| Formula | Space group | Theory | Result |
|---|---|---|---|
| HfN4NbTi2 | P2/m | r2SCAN meta-GGA | minimum titanium–nitrogen bond distance d_min 2.13 Å; minimum hafnium–nitrogen bond distance d_min 2.21 Å; minimum niobium–nitrogen bond distance d_min 2.23 Å |
| Cu3RbS2 | C2/m | r2SCAN meta-GGA | minimum copper–sulfur bond distance d_min 2.22 Å; minimum rubidium–sulfur bond distance d_min 3.33 Å |